[r2SCAN+U] Ba3Fe2TeO9 [P6_3mc]: B/G ratio = 2.10, speed of longitudinal sound waves = 5.59 km s⁻¹, shear wave velocity = 3.02 km s⁻¹, mean sound velocity v_m = 3.37 km s⁻¹, T_Debye = 419 K, minimum lattice thermal conductivity κ_min = 1.1 W/mK